1. Cmc21 Si2N2O(010) on I4/mmm CaO2(001): r2SCAN+rVV10 with HSE06 band edges valence offset (film less substrate) -0.09 eV, conduction offset (film less substrate) 1.46 eV